Simulation summary

| Compound | Symmetry | Theory | Result | experiment |
|---|---|---|---|---|
| TaCoTe5 | Cmcm | PBEsol+DMFT | largest lasting moment of a d shell in the paramagnet 0.110 μB; largest instantaneous moment of a d shell 1.320 μB; mass enhancement of the quasiparticles 1.103 | - |
| PuPt3 | Pm-3m, no. 221 | r2SCAN | formation energy -0.87 eV per atom | formation enthalpy = -219 kJ/mol, or -0.568 eV/atom (298 K, Knudsen effusion mass spectrometry) |
| AgAlSnSe4 | I-4, no. 82 | PBEsol | formation energy -0.46 eV per atom | - |
| ZnCr2Te4 | Fd-3m, no. 227 | r²SCAN+rVV10 | states at the Fermi level per eV per atom of its element (Zn 3d) 0.001; states at the Fermi level per eV per atom of its element (Cr 3d) 0.006; states at the Fermi level per eV per atom of its element (Te 5s) 0.00; states at the Fermi level per eV per atom of its element (Te 5p) 0.035 | - |